Computed values

Co7NiSi16 (No. 225) was studied in r²SCAN, where its ⟨V_Bader⟩(Co) equals 13.3 Å³, its ⟨V_Bader⟩(Ni) equals 13.6 Å³ and its ⟨V_Bader⟩(Si) equals 12.2 Å³.
InB4O7 (No. 31) (absolute temperature 300 K) was studied in r²SCAN, where its phononic part of the thermal conductivity equals 6.5 W/(m K), its lattice thermal conductivity κ_pure of isotopically pure material equals 6.6 W/(m K), its κph with boundary scattering for 100 nm grains equals 5.2 W/(m K), its thermal diffusivity of the lattice equals 2.5 mm²/s, its isochoric heat capacity per unit volume equals 2.55 MJ/(m³ K) and its mode-heat-capacity-weighted average anharmonic linewidth as a percentage of frequency equals 1.3.
Ir3Ba on a-SiO2 was studied in r2SCAN with HSE06 band edges (remark: a learned potential made the glass; doubtful), where its p-type Schottky barrier height equals 6.101 eV.
Within r2SCAN+rVV10, tetrapalladium sulfide (100) covered by sodium(110) is found to have a W_sep of 1.73 J/m^2, a d_min (film–substrate) of 2.68 Å and a contact potential of -1.99 eV.
HfZrGa (Fmmm) (at 600 K) was studied in r²SCAN, where its median MFP of heat-carrying phonons equals 14 nm, its κ-weighted median phonon speed equals 2.2 km s⁻¹ and its median phonon lifetime (heat-carrying modes) equals 6.0 ps.
Within r2SCAN+U, the (110) surface plane of NiMnO2F2 (No. 13) (outermost layer F, subsurface O, from the bulk band edges) is found to have a surface electron affinity (EA) of 5.34 eV.
Within N12, Bi2O2Te (I4/mmm) is found to have an electronic density of states near the Fermi level (within about 0.4 eV) of 0.071 states/eV per atom.
Within r²SCAN, Ca2NbO3N (Cmc21) is found to have a calcium phonon band centre of 228 cm-1, a niobium phonon band centre of 258 cm-1, an oxygen phonon band centre of 400 cm-1 and a nitrogen phonon band centre of 519 cm-1.